Computed values

Task: estimate the GGA-PBEsol result for Pt8TaV (Cmmm, No. 65).
Answer: unit-cell volume 299.5 Å³, number of atoms in the cell 20 and volume per atom 14.97 Å³

Q: What does r²SCAN give for BaPdPo (P63/mmc)?
A: The volume of the unit cell is 187.9 Å³, the number of formula units Z is 2 and the volume per atom is 31.31 Å³.

Q: What does r²SCAN give for Al3B6Cr8 (Cmmm, No. 65)?
A: The unit cell volume (Z = 2) is 340.3 Å³ and the volume per atom is 10.01 Å³.

Q: What does r²SCAN give for HgIn4Te3 (C2/m)?
A: The unit cell volume is 1145 Å³ and the number of atoms in the cell is 32.

Q: What does r²SCAN+rVV10 give for α-tin monoxide (P4/nmm, No. 129)?
A: The unit cell volume (Z = 2) is 68.63 Å³ and the volume per atom is 17.16 Å³.

Q: What does HSEsol give for Bi2Cd7Mg16Te23 (P1, No. 1)?
A: The conventional cell volume is 1624 Å³ and the number of atoms in the cell is 48.

Task: estimate the GGA-PBEsol result for IrMgTaZn (F-43m, No. 216).
Answer: unit cell volume 245.6 Å³, number of atoms in the cell 16 and volume per atom 15.35 Å³

Q: What does r²SCAN give for Zn2TeF8 (C2/m)?
A: The cell volume V (22 atoms) is 288.2 Å³.

Task: estimate the r²SCAN result for Ca5Cd4Ni (P-1, No. 2).
Answer: conventional cell volume 558.2 Å³, number of formula units Z 2 and volume per atom 27.91 Å³

Q: What does r²SCAN give for Cs3Al3Ti4SiO16 (P-42m)?
A: The conventional cell volume (27 atoms) is 539.5 Å³.

Q: What does r²SCAN+rVV10 give for BeHgTe2 (P-4m2, No. 115)?
A: The unit cell volume (Z = 1) is 112.3 Å³.

Task: estimate the PBE+U result for nickel sulfate (Cmcm, No. 63).
Answer: unit cell volume (24 atoms) 266.6 Å³

Q: What does r²SCAN give for C5OZr6 (C2/m, No. 12)?
A: The volume of the unit cell (Z = 2) is 310.1 Å³.

Task: estimate the PET-OMAD-S (machine-learned potential) result for C3Ge2Ta5 (R-3m, No. 166).
Answer: unit-cell volume (hexagonal axes) 399.0 Å³ and number of atoms in the cell 30

Q: What does GGA-PBEsol give for ordered CdS0.5Se0.5 (R3m, No. 160)?
A: The conventional cell volume (hexagonal axes) is 317.8 Å³, the number of atoms in the cell is 12 and the volume per atom is 26.48 Å³.

Task: estimate the r²SCAN result for LiBeGa4As5 (I-4).
Answer: volume of the unit cell 446.4 Å³, number of formula units Z 2 and volume per atom 20.29 Å³

Task: estimate the HSE result for palladium diarsenide (C2/c, No. 15).
Answer: conventional cell volume (12 atoms) 238.0 Å³ and volume per atom 19.83 Å³

Task: estimate the rVV10 result for iron(II) sulfide (P4/nmm, No. 129).
Answer: cell volume 65.55 Å³ and number of formula units Z 2

Q: What does GGA-PBEsol give for BCLa (I4mm, No. 107)?
A: The unit-cell volume is 107.8 Å³ and the number of formula units Z is 2.

Q: What does r²SCAN give for In3MgPt4 (I4/mmm, No. 139)?
A: The unit-cell volume (Z = 2) is 275.5 Å³.

Q: What does r²SCAN give for boron nitride (Imm2, No. 44)?
A: The cell volume V is 579.2 Å³ and the number of atoms in the cell is 36.

Q: What does PET-MAD-S 1.6 (machine-learned potential) give for Pd2AgSn (Pmmm)?
A: The unit cell volume (16 atoms) is 270.6 Å³.

Task: estimate the r²SCAN result for quadruple perovskite Cu3Mn4O12Tm (Im-3, No. 204).
Answer: cell volume (Z = 2) 375.6 Å³

Task: estimate the r²SCAN result for Au3CuPd (P3m1, No. 156).
Answer: unit cell volume 90.91 Å³ and number of atoms in the cell 5